Calculated properties

orthorhombic MnNi5Ga6 (No. 71)
functional: SOGGA
remark: not the ground state
total magnetic moment: 1.88 μB/formula unit

Ti5Te4 (I4/m)
functional: r²SCAN+rVV10
total spin moment per formula unit: 0.00 μB

Rb8AuIn11 (R-3c)
functional: r²SCANh
total magnetic moment: 0.00 μB/formula unit

orthorhombic In2O3 (No. 62)
functional: DFT (r2SCAN)
total spin moment per formula unit: 0.00 μB